First-principles data

formula & space group & system & functional & result \\
\hline
Mo2Rh3Ir3 & Amm2 & - & DFT (r2SCAN) & elastic stiffness constant C$_{11}$ 625 GPa; elastic stiffness constant C$_{12}$ 203 GPa; elastic stiffness constant C$_{13}$ 203 GPa; elastic stiffness constant C$_{22}$ 579 GPa; elastic stiffness constant C$_{23}$ 201 GPa; elastic stiffness constant C$_{33}$ 571 GPa \\
MgCu2SiSe4 & Pmn21 & +1% uniaxial strain along [010] & hybrid DFT (HSE06) & computed bandgap energy 2.13 eV \\
BeO(10$\bar{1}$0) on GeS(100) & - & - & r²SCAN+rVV10 & interface separation energy 0.42 J/m^2; smallest cross-interface atomic separation 2.85 Å; interface dipole Δ -0.52 eV \\
TaW3S7Te & P3m1 & -1.5% uniaxial strain along [11-20] & rev-vdW-DF2 & computed bandgap energy 0.00 eV \\
V4Al5 & C2/m & - & DFT (r2SCAN) & maximum ρλ over the transport axes 82.3 ×10⁻¹⁶ Ω m² \\
Sr4BiO7 & P21 & - & DFT (r2SCAN) & convex hull distance ΔE$_{hull}$ 52 meV atom⁻¹; cohesion energy 4.78 eV per atom; calculated density 5.75 g/cm^3; SOC-corrected formation energy -2.302 eV per atom \\
tetragonal Cu$_9$Au$_2$Zn & P4/mmm & - & DFT (r2SCAN) & optical reflectivity R at 450 nm 55 %; optical reflectivity R at 550 nm 66 %; optical reflectivity R at 633 nm 77 %; optical reflectivity R at 650 nm 81 % \\
cubic TiRuRhAl & F$\bar{4}$3m & p-type carriers & HSE06+SOC & Seebeck coefficient S at T = 600 K and doping concentration 1e+18 cm⁻³ 191 μV K⁻¹; Seebeck coefficient S at T = 600 K and doping concentration 1e+19 cm⁻³ 322 μV K⁻¹; Seebeck coefficient S at T = 600 K and doping concentration 1e+20 cm⁻³ 162 μV K⁻¹; Seebeck coefficient S at T = 600 K and doping concentration 1e+21 cm⁻³ 50 μV K⁻¹ \\